DFT results

Formula, Space group, Case, Functional, Remark, Result
LaDyO2Cl2, P4/nmm, "gap: HSE06, wavelength: 420, thickness: 500", r2SCAN+rVV10, 4f levels left out, calculated EP at the smallest direct gap 0.00 eV
Sr5W3O14, Cc, "gap: HSE06, wavelength: 532, thickness: 500", r2SCAN meta-GGA, -, calculated EP at the smallest direct gap 0.00 eV
SbAsTe₃, C2/m, -, r2SCAN+rVV10, -, calculated EP at the smallest direct gap 0.57 eV
ScAgP₂S₆, P3̄1c, -, r2SCAN+rVV10, -, calculated EP at the smallest direct gap 0.02 eV
Ti₂O₃, Pbca, -, r2SCAN+U, -, calculated EP at the smallest direct gap 0.00 eV; calculated energy of the absorption threshold above the fundamental gap 0.07 eV; birefringence at a wavelength of 589 nm 0.566; refractive index at a wavelength of 589 nm 2.18